Calculated properties

| crystal | symmetry | system | theory | remark | result |
|---|---|---|---|---|---|
| CaPd2F11 (100) | I4/mcm | outermost layer F, subsurface 2 F and Pd | r2SCAN | The work function lies outside the usual range, so it may be wrong | surface energy 0.23 J/m2 |
| KMg4PAs2 | P4/mmm | at 3 GPa | LDA | - | mean electron mass 0.35 m_e |
| KNO3 phase IV | Pnma | - | r2SCAN | - | elastic constant (C11) 32.9 GPa; elastic constant (C12) 11.0 GPa; elastic constant (C13) 14.2 GPa; elastic constant (C22) 54.8 GPa; elastic constant (C23) 12.8 GPa; elastic constant (C33) 42.6 GPa |
| MnGe2O6 | C2/c | - | r2SCAN+U | - | distance to the next valence band of its spin 0.00 eV |